Al₃B₃As₄Sb₂ (P3m1, #156) (+1.5% equibiaxial strain in (0001), other strain components zero) was studied in PBEsol, where its lowest optical phonon at the zone centre (negative if imaginary) equals 40.40 cm⁻¹.

Within CHGNet 0.3.0 (machine-learned potential), Sr₂PdCu (R3m, #160) ((112̄0)-plane biaxial strain: -1%) is found to have a lowest optical phonon at the zone centre (negative if imaginary) of 48.20 cm⁻¹.

Within AM05, InSnSb₂ (R3̄m, #166) is found to have a lowest optical phonon at the zone centre (negative if imaginary) of 86.47 cm⁻¹.

Ir₂PtNi (I4̄m2, #119) was studied in HSEsol, where its lowest optical phonon at the zone centre (negative if imaginary) equals 147.8 cm⁻¹.

Sr₂Ru₂NiIrAs₄ (C222, #21) was studied in r2SCAN, where its lowest optical phonon at the zone centre (negative if imaginary) equals 44.86 cm⁻¹.

Within PBEsol, scheelite-type lutetium orthovanadate (I4₁/a, #88) (+3% shear deformation between [100] and [001]) is found to have a lowest optical phonon at the zone centre (negative if imaginary) of 109.3 cm⁻¹, a mean electronic relative permittivity of 5.343 and a long-wavelength refractive index (mean over directions) of 2.311.

LuAg2 (I4/mmm) was studied in PET-OMAD-S (machine-learned potential), where its lowest optical phonon at the zone centre (negative if imaginary) equals 117.3 cm⁻¹.

Within PET-OMat-S (machine-learned potential), Ti2Ta2N3 (I4/mmm) is found to have a lowest optical phonon at the zone centre (negative if imaginary) of 125.1 cm⁻¹.

Within MACE-MPA-0 (machine-learned potential), CdZnSn2O6 (R3) (on the lattice of CoZnSn2O6) is found to have a lowest optical phonon at the zone centre (negative if imaginary) of 116.7 cm⁻¹.

Within HSE06+D3(BJ), PS₂ (C2, #5) is found to have a lowest optical phonon at the zone centre (negative if imaginary) of 41.95 cm⁻¹.

Within r2SCAN, CV₂ (P3̄m1, #164) (+3.6% shear deformation between [0001] and [11̄00]) is found to have a lowest optical phonon at the zone centre (negative if imaginary) of 193.8 cm⁻¹.

Within r2SCAN, Zr₂W (C2/m, #12) is found to have a lowest optical phonon at the zone centre (negative if imaginary) of 76.78 cm⁻¹.

Zn₃PBrI₂ (Pm, #6) was studied in PBEsol, where its lowest optical phonon at the zone centre (negative if imaginary) equals 34.81 cm⁻¹, its mean electronic relative permittivity equals 5.791 and its long-wavelength refractive index (mean over directions) equals 2.406.

TaNb₅S₆ (P3̄1m, #162) ((0001)-plane biaxial strain: +1%) was studied in MACE-MPA-0 (machine-learned potential), where its lowest optical phonon at the zone centre (negative if imaginary) equals -59.48 cm⁻¹.

Within PBEsol, LaEuPo2 (P4/mmm) (+1.5% shear strain between [001] and [100]) is found to have a lowest optical phonon at the zone centre (negative if imaginary) of 37.12 cm⁻¹.

Within r2SCAN, BAl4SbAs4 (Imm2) (at 6 GPa) is found to have a lowest optical phonon at the zone centre (negative if imaginary) of 71.26 cm⁻¹, a mean electronic relative permittivity of 9.066 and a long-wavelength refractive index (mean over directions) of 3.011.

Within PBEsol, bismuth phosphate (Cmcm, #63) is found to have a lowest optical phonon at the zone centre (negative if imaginary) of 12.01 cm⁻¹, a mean electronic relative permittivity of 4.314 and a long-wavelength refractive index (mean over directions) of 2.077.

Within r2SCAN, TaNi₅ (F4̄3m, #216) (+2.4% uniaxial strain parallel to [111]) is found to have a lowest optical phonon at the zone centre (negative if imaginary) of 98.39 cm⁻¹.

Within PBEsol, NiCo₂GeSi₂ (P4mm, #99) is found to have a lowest optical phonon at the zone centre (negative if imaginary) of 73.69 cm⁻¹.

B₅N₃P₂ (Imm2, #44) was studied in PET-MAD-S 1.6 (machine-learned potential), where its lowest optical phonon at the zone centre (negative if imaginary) equals 281.4 cm⁻¹.

Within r²SCAN+D3(BJ), VPtS3Se (P3m1) is found to have a lowest optical phonon at the zone centre (negative if imaginary) of 33.05 cm⁻¹.

InGa₅As₆ (P31m, #157) (+1.5% uniaxial strain parallel to [112̄0]) was studied in MACE-MPA-0 (machine-learned potential), where its lowest optical phonon at the zone centre (negative if imaginary) equals 54.68 cm⁻¹.

ordered Sn₀.₅Ge₀.₅O (P4mm, #99) ((001)-plane biaxial strain: -3%) was studied in rVV10 (remark: doubtful), where its lowest optical phonon at the zone centre (negative if imaginary) equals 107.3 cm⁻¹.

Hf2CuPd (Fm-3m) was studied in PBEsol, where its lowest optical phonon at the zone centre (negative if imaginary) equals 81.88 cm⁻¹.

L12 MnNi₃ (Pm3̄m, #221) ((001)-plane biaxial strain: +0.8%) was studied in HSE12s (remark: doubtful: the cell isn't fully relaxed), where its lowest optical phonon at the zone centre (negative if imaginary) equals 184.4 cm⁻¹.

MgCuO₂ (Cmme, #67) was studied in PBEsol, where its lowest optical phonon at the zone centre (negative if imaginary) equals 135.9 cm⁻¹.

LaRuIrP₂ (I4̄m2, #119) was studied in HSE06, where its lowest optical phonon at the zone centre (negative if imaginary) equals 80.21 cm⁻¹.

Within HSE06, Ta2Cu (I4/mmm) is found to have a lowest optical phonon at the zone centre (negative if imaginary) of 98.43 cm⁻¹.

Within PBEsol, Cd5SSe3Te (R3m) (+2.4% uniaxial strain along [11-20], other dimensions held) is found to have a lowest optical phonon at the zone centre (negative if imaginary) of 22.71 cm⁻¹.

CdGa₂SiO₆ (P3̄m1, #164) was studied in SevenNet-l3i5+D3(BJ) (machine-learned potential), where its lowest optical phonon at the zone centre (negative if imaginary) equals 32.91 cm⁻¹.

Within PBEsol, Na2LiNbS4 (P-42m) is found to have a lowest optical phonon at the zone centre (negative if imaginary) of 40.26 cm⁻¹, a mean electronic relative permittivity of 2.584, a long-wavelength refractive index (mean over directions) of 1.607 and a birefringence (extraordinary less ordinary index) of 0.102.

Within PET-OMat-S (machine-learned potential), Be₃MgSeTe₃ (R3m, #160) is found to have a lowest optical phonon at the zone centre (negative if imaginary) of 37.10 cm⁻¹.